crystal; space group; functional; modulus of rigidity (G) [GPa]; elastic modulus (E) [GPa]; Poisson's ratio σ; ρ [g/cm3]; bulk modulus (K) [GPa]; universal anisotropic index
Ba2Sr2Sb3; C2/m; r2SCAN+rVV10; 14.7; 37.7; 0.28; 4.77; 27.7; 0.71